Simulation summary

Calculations on BSeS (P1̄, No. 2) with rVV10 yield a unit cell volume (Z = 2) of 135.7 Å³.

Calculations on AlN (Fm-3m) with LDA yield a unit cell volume of 64.82 Å³ and a number of atoms in the cell of 8.

With r2SCAN, we obtain for BeCrO4 (I-4) a unit cell volume (Z = 2) of 177.8 Å³.

With r2SCAN+rVV10, we obtain for magnesium mercury bromide (Mg₅HgBr₁₂) (C2/m, No. 12) a unit cell volume (36 atoms) of 974.5 Å³.

Calculations on NaGaPH (Cmc21) with PBEsol yield a unit cell volume of 271.0 Å³, a number of atoms in the cell of 16 and a volume per atom of 16.94 Å³.

Calculations on Sn5Se7 (C2/m) with SevenNet-l3i5 (machine-learned potential) yield a unit cell volume (24 atoms) of 680.6 Å³.

With TM, we obtain for ScGeTe (P4/nmm, No. 129) a unit cell volume (Z = 2) of 127.8 Å³.

Calculations on magnesium palladium phosphide (MgPdP) (P2₁/m, No. 11) with r2SCAN yield a unit cell volume of 282.1 Å³ and a number of atoms in the cell of 18.

Calculations on C₆H₁₆B₂Cl₄N₂ (P1̄, No. 2) with PET-OMAD-S+D3(BJ) (machine-learned potential) yield a unit cell volume (Z = 1) of 281.9 Å³.

With vdW-DF3-opt2, we obtain for NaSe2F2 (C2/m) a unit cell volume of 183.0 Å³ and a number of formula units Z of 2.

Calculations on W4Os8GaSn3 (I4/mmm) with PBEsol yield a unit cell volume (Z = 2) of 492.7 Å³.

With HSE06, we obtain for La₂SbS₅ (Pbam, No. 55) a unit cell volume (32 atoms) of 729.9 Å³.